Simulation summary

With MS-B86bl, we obtain for tetragonal Au₂YBa (space group P4/mmm, No. 123) a cell volume V (4 atoms) of 108.6 Å³ and a volume per atom of 27.16 Å³.

Calculations on tetragonal Au₃Zr₅ (space group P4/mmm, No. 123) with r2SCAN meta-GGA yield a volume of the conventional unit cell of 166.7 Å³ and a number of atoms in the cell of 8.